First-principles data

* CoIr4Rh4 (I4/mmm): DFT-r2SCAN field gradient Vzz (Co) 1.04 ×10²¹ V/m², field gradient's asymmetry (Co) 0.00, quadrupole coupling size (Co) 10.6 MHz, highest NQR line (Co) 2.27 MHz, field gradient Vzz (Rh) -0.94 ×10²¹ V/m²
* Ni3AgIn4 (Im-3m): DFT (LDA) density of states within about 0.2 eV of the Fermi level 0.393 states/eV per atom
* BaS3Ta (Pm-3m): DFT-r2SCAN mean Bader charge (Ba) 1.55 e, mean Bader charge (Ta) 2.04 e, mean Bader charge (S) -1.20 e
* LaSTe (P4/nmm): r2SCAN+rVV10 plasma frequency 5.31 eV, rms Fermi velocity 12.1 ×10⁵ m/s, resistivity times mean free path 22.7 ×10⁻¹⁶ Ω m², lowest plasma frequency 1.28 eV, highest plasma frequency 6.44 eV, resistivity times mean free path along best axis 15.9 ×10⁻¹⁶ Ω m²
* Y7Te2 (Pnma): r2SCAN+rVV10 density 5.22 g/cm³
* cubic PbTe(100)/tetragonal LaOBr(001) interface: r2SCAN+rVV10 with HSE06 band edges valence offset (film less substrate) 2.96 eV, conduction offset (film less substrate) -1.68 eV
* Ca3Zn4Si4 (Immm): DFT-r2SCAN mean interband ε2 from 800 to 2500 nm 12
* Ag3Bi3GeS8 (R-3m): DFT-r2SCAN electron density of states mass 1.1 m_e, effective density of conduction states at 300 K 2.8e+19 per cm³, distance to the next conduction band 0.45 eV, hole mass 0.36 m_e, hole density of states mass 1.2 m_e, effective density of valence states at 300 K 3.1e+19 per cm³
* AgAuS4 (P2/c), (010) surface, ending in Ag over 2 S, from the bulk band edges: DFT-HSE06 surface ionization energy 5.26 eV
* Y2Ni2Al (C2/c): DFT-r2SCAN mean Bader basin volume (Y) 16.2 Å³, mean Bader basin volume (Ni) 22.0 Å³, mean Bader basin volume (Al) 17.0 Å³
* InGaP2(110)–ScGa interface: DFT-r2SCAN interface energy -0.50 J/m²
* Cl8Mg3Tl2 (C2/m): r2SCAN shifted to the HSE06 gap + SOC refractive index at long wavelengths 1.79, electronic permittivity 3.20, refractive index at 589 nm 1.83, birefringence at long wavelengths 0.061, birefringence at 589 nm 0.068, Abbe number 30
* Na2Tl2MnO6 (C2/m): DFT-r2SCAN energy above hull 76 meV/atom, cohesive energy 3.80 eV/atom, density 6.77 g/cm³, formation energy with spin-orbit coupling -1.364 eV/atom
* Mo2O9SbY (C2/c): DFT-r2SCAN field gradient Vzz (Sb) -39.9 ×10²¹ V/m², field gradient's asymmetry (Sb) 0.05, quadrupole coupling size (Sb) 524 MHz, highest NQR line (Sb) 157 MHz
* Co2SbTe3 (Pm): DFT-r2SCAN bulk modulus 87 GPa
* amorphous Ga2O3, interstitial Cl, mean over sites: DFT-HSE06 (remark: this method failed its lab check; a learned potential made the glass) effective correlation energy U (charge 0) -0.75 eV
* B2Hf3Ir5 (P4/mbm): DFT-r2SCAN permittivity at 633 nm (ε1) 19, permittivity at 633 nm (ε2) 15
* Ba2CuTiN3 (Pmma): DFT-r2SCAN volume 18.7 Å³/atom
* FePtSb2Ti2 (I-42d), N dopant on a Sb site: r2SCAN with HSE06 band edges transition level above valence band (+2/+1) 0.40 eV, transition level below conduction band (+2/+1) 1.20 eV, transition level above valence band (-3/-4) 0.99 eV, transition level below conduction band (-3/-4) 0.61 eV
* Ge4Li4Pr3 (Immm): DFT-r2SCAN states at the Fermi level 0.24 per eV per atom
* Al2Ba2GeSiZn4 (Amm2), under uniaxial strain of -1.5% in the [001] direction: DFT-r2SCAN (remark: without LO-TO splitting) highest zone-center phonon 335 cm-1
* Ba3La3ScTe8 (R-3m): r2SCAN+rVV10 interband ε2 (0.5 eV) 5.4, interband ε2 (0.75 eV) 1.9, interband ε2 (1 eV) 0.50, interband ε2 (1.25 eV) 0.50, interband ε2 (1.5 eV) 1.3, interband ε2 (2 eV) 0.81
* MgZn2-type Re2Sc, (10-11) face, top layer ScRe, then Sc: DFT-r2SCAN work function 3.39 eV
* monoclinic ZrO2(110)/thortveitite-type In2Si2O7(110) interface: r2SCAN+rVV10 with HSE06 band edges valence offset (film less substrate) 0.628 eV, conduction offset (film less substrate) 1.05 eV